Computed values

* Cd3Sn2PbAs3Sb3 (space group Cm): r²SCAN atomic volume 32.1 Å^3/atom
* CrRh3 (space group Pm-3m), at 600 kelvin: r²SCAN phonon frequency below which 50% of the heat is carried 124 cm⁻¹, phonon frequency below which 90% of the heat is carried 182 cm⁻¹
* CrOSe (space group C2/m): r²SCAN m*_DOS (electrons) 3.5 m₀, NC (300 K) 1.7e+20 cm^-3, energy offset of the next same-spin conduction band 0.84 eV, effective mass of a hole (m*h) 0.78 m₀, mh* (DOS) 1.6 m₀, effective valence band density of states (300 K) 4.9e+19 cm^-3
* Sc2CoCuSn2 (space group P3m1): r²SCAN, harmonic maximum phonon energy ħω_max (r²SCAN) 247 cm⁻¹, softest cell-doubling zone-boundary phonon in r2SCAN (imaginary frequencies given as negative) 69 cm⁻¹, r2SCAN ratio of the top to the bottom of the first phonon gap (1 if gapless) 1, RMS displacement of Sn along one axis at 0 K (r2SCAN) 0.0355 Å, average vibrational frequency of Sn (r2SCAN) 134 cm⁻¹, ⟨F⟩_Sn (r²SCAN) 147 N/m
* junction between AlAs0.9375Sb0.0625 and GaAs (substrate: GaAs(001)): HSE06 with spin–orbit coupling conduction-band offset (GaAs minus AlAs0.9375Sb0.0625) -0.055 eV, valence-band offset (AlAs0.9375Sb0.0625 minus GaAs) -0.419 eV, calculated band gap of AlAs0.9375Sb0.0625 1.778 eV, calculated band gap of GaAs 1.304 eV
* cubic La2O3 (space group Ia-3): r²SCAN root-mean-square displacement of La along one axis at 0 K 0.032 Å, root-mean-square displacement of O along one axis at 0 K 0.060 Å
* SrCaCdAsSb (space group Cmc2_1): DD-r²SCANH calculated band gap Eg 1.40 eV
* Ta5Nb4Sn2 (space group P-1): r²SCAN average Ta Bader charge 0.07 e, average Nb Bader charge 0.23 e, average Sn Bader charge -0.63 e
* BaPtF (space group R-3m): r²SCAN with spin–orbit coupling (remark: The undoped crystal's own electrons and holes change the coefficient by 10 μV/K or more up to 10¹⁹ per cm³ at 600 K and up to 10²⁰ at 900 K, and the second set's often at heavier doping and lower temperature too. Those values, of which some even have their sign reversed, hang on the gap, and on giving electrons and holes the same relaxation time. r2SCAN usually makes a gap too narrow. HSE06 gives these bands a gap of 0.75 eV) intrinsic carrier density at 300 K 4.7e+15 cm^-3, intrinsic carrier density at 600 K 1.4e+18 cm^-3, intrinsic carrier density at 900 K 1.1e+19 cm^-3
* α-ZrNCl: r²SCAN+rVV10 enthalpy of formation -2.13 eV per atom
* CaYMgZn (space group P4mm): r²SCAN magnetization M 0.10 μ_B/atom
* CaMoSbO6 (space group C2/c), at 600 kelvin: r²SCAN+U lattice contribution to the thermal conductivity 1.9 W/(m K), isotopically pure lattice thermal conductivity 1.9 W/(m K), lattice thermal conductivity of a polycrystal with 100 nm grains 1.8 W/(m K), phonon thermal diffusivity 0.68 mm²/s, volumetric heat capacity at constant volume 2.87 MJ/(m³ K), heat-capacity-weighted mean anharmonic linewidth relative to frequency (%) 6.6
* Sb2S3 (space group R-3m), mobile holes (h⁺): r²SCAN with spin–orbit coupling (remark: The undoped crystal's own electrons and holes change the coefficient by 10 μV/K or more up to 10¹⁸ per cm³ at 600 K and up to 10¹⁹ at 900 K, and the second set's often at heavier doping and lower temperature too. Those values hang on the gap, and on giving electrons and holes the same relaxation time. r2SCAN usually makes a gap too narrow. HSE06 gives these bands a gap of 0.70 eV) S (900 K, doping 1e+18 cm⁻³) 9 uV/K, S (900 K, doping 1e+19 cm⁻³) 322 uV/K, S (900 K, doping 1e+20 cm⁻³) 338 uV/K, S (900 K, doping 1e+21 cm⁻³) 161 uV/K
* AgTi4Se8 (space group R-3m): r²SCAN N_4d(EF) of Ag in states/(eV·Ag atom) 0.024, N_3d(EF) of Ti in states/(eV·Ti atom) 0.97, N_4p(EF) of Se in states/(eV·Se atom) 0.081
* CaZnO2 (space group Pna21): r²SCAN atomic volume 14.1 Å^3/atom
* Sc4NiPt3Sb4 (space group P-43m): GGA-PBEsol enthalpy of formation -1.12 eV per atom